According to r2SCAN+rVV10, Hf4GeN3 (space group P63/mmc) has a magnetic moment per atom of 0.0 μ_B/atom.
At the r2SCAN + SOC level, CdZnSe2 (space group P-4m2) shows an intrinsic S_aa(900 K) of -510 μV K⁻¹ and a S_c (undoped, 900 K) of -522 μV K⁻¹.